DFT results

We ran r2SCAN+U+rVV10 on RbLiFe2I8 [P-3] and found that its energy above the ground-state hull is 55 meV atom⁻¹, its density ρ is 4.41 g/cc and its SOC-corrected formation energy is -0.679 eV/atom.
When NaBiF4 [P4/mmm] is calculated with DFT-r2SCAN, the energy above the ground-state hull is 15 meV atom⁻¹, the cohesive energy (E_coh) is 3.89 eV/atom, the density ρ is 6.01 g/cc and the SOC-corrected formation energy is -2.645 eV/atom.
When Ag6AmF12 [P-1] is calculated with DFT-r2SCAN, the energy above the ground-state hull is 29 meV atom⁻¹, the cohesive energy (E_coh) is 3.41 eV/atom, the density ρ is 6.18 g/cc and the SOC-corrected formation energy is -1.843 eV/atom.
We ran r2SCAN+U on NiP4O12 [C2/c] and found that its energy above the ground-state hull is 122 meV atom⁻¹ and its density ρ is 2.92 g/cc.
We ran r2SCAN+U on Ba3Mn2NbO9 [C2/m] and found that its energy above the ground-state hull is 34 meV atom⁻¹ and its density ρ is 6.52 g/cc.
We ran DFT-r2SCAN on LaGd(PO4)2 [I-4m2] and found that its energy above the ground-state hull is 35 meV atom⁻¹, its cohesive energy (E_coh) is 6.36 eV/atom and its density ρ is 5.13 g/cc.
We ran r2SCAN+rVV10 on CdZnTe2 [P3m1] and found that its energy above the ground-state hull is 25 meV atom⁻¹, its cohesive energy (E_coh) is 2.51 eV/atom, its density ρ is 5.74 g/cc and its SOC-corrected formation energy is -0.492 eV/atom.
We ran r2SCAN+U on InSnMoO6 [P42nm] and found that its energy above the ground-state hull is 18 meV atom⁻¹, its density ρ is 6.52 g/cc and its SOC-corrected formation energy is -1.949 eV/atom.